Compound & Space group & Functional & Remark & Result \\
\hline
Ca3PCl3 & Pm-3m & r2SCAN+rVV10 & - & cell volume V 180.8 Å³; number of formula units Z 1 \\
K2In2PbSn & P4mm, No. 99 & DFT-PBEsol & - & volume of the conventional unit cell 200.2 Å³; number of formula units Z 1 \\
W2SeTe3 & P-3m1 & r2SCAN+D3(BJ) & - & cell volume 289.9 Å³; number of formula units Z 2; volume per atom 24.16 Å³ \\
Fe6CoPd & R-3m, No. 166 & DFT-r2SCAN & - & unit-cell volume (hexagonal axes, Z = 3) 292.3 Å³ \\
Ag2AuSn & Pmm2 & SevenNet-0 (machine-learned potential) & - & volume of the conventional unit cell (8 atoms) 156.7 Å³ \\
Sn4CdSe2Te3 & R3m, No. 160 & GAM & doubtful: it relaxed to a cell whose proportions differ from the given one's by over 8% & volume of the unit cell (hexagonal axes, 30 atoms) 1117 Å³ \\
PrPoCl & P4/nmm, No. 129 & r2SCAN+rVV10 & - & unit cell volume 172.9 Å³; number of formula units Z 2 \\
AuGaS2 & P3m1, No. 156 & PET-MAD-S 1.6 (machine-learned potential) & - & conventional cell volume (Z = 1) 85.79 Å³ \\
CaAs2 & Pnma, No. 62 & DFT-r2SCAN & - & cell volume V (12 atoms) 277.7 Å³ \\
Mg2Y3Sn & P-3m1, No. 164 & r2SCAN-L & - & conventional cell volume (Z = 1) 158.0 Å³; volume per atom 26.34 Å³ \\
BiAu3I6 & R3, No. 146 & r2SCAN+rVV10 & - & volume of the unit cell (hexagonal axes, 30 atoms) 1149 Å³; volume per atom 38.31 Å³ \\
Cs5LiSbAs & R3m, No. 160 & PET-OMat-S (machine-learned potential) & - & cell volume (hexagonal axes) 1092 Å³; number of formula units Z 3; volume per atom 45.49 Å³ \\
Li2ThGeSe2S2 & P2/m, No. 10 & DFT-r2SCAN & - & volume of the conventional unit cell 179.7 Å³; number of atoms in the cell 8; volume per atom 22.47 Å³ \\
Ba2NiUO6 & Fm-3m, No. 225 & DFT-HSE06 & - & conventional cell volume 578.4 Å³; number of formula units Z 4 \\
AuCu3-type YPd3 & - & DFT-PBEsol & - & volume of the unit cell (Z = 1) 66.83 Å³; volume per atom 16.71 Å³ \\
MnNi3 & P4/mmm, No. 123 & MEAM (force field) & - & unit cell volume (Z = 1) 45.20 Å³ \\
HfNb7N8 & Cmmm, No. 65 & PET-OMAD-S (machine-learned potential) & - & cell volume V (32 atoms) 339.7 Å³; volume per atom 10.61 Å³ \\
Sc4Mn4PbSi3 & I4mm, No. 107 & DFT-PBEsol & - & unit cell volume 397.4 Å³; number of formula units Z 2; volume per atom 16.56 Å³ \\
Pb2Zn2Se3Te & R3m, No. 160 & DFT-HSE06 & - & unit-cell volume (hexagonal axes) 766.7 Å³; number of formula units Z 3 \\
YPd & Cmcm, No. 63 & DFT-PBEsol & - & cell volume V (8 atoms) 172.6 Å³ \\
ScInAlN3 & I4mm, No. 107 & DFT-PBEsol & - & volume of the unit cell (Z = 2) 130.4 Å³ \\
Sn6SeTe5 & P2/m & PET-OMAD-S (machine-learned potential) & - & unit cell volume 362.1 Å³; number of formula units Z 1 \\
NaFePb2O6 & R3, No. 146 & r2SCAN+rVV10 & - & unit-cell volume (hexagonal axes, Z = 3) 380.9 Å³ \\
ordered Ga0.2Al0.8P & Imm2, No. 44 & DFT-PBEsol & - & unit cell volume 408.0 Å³; number of atoms in the cell 20 \\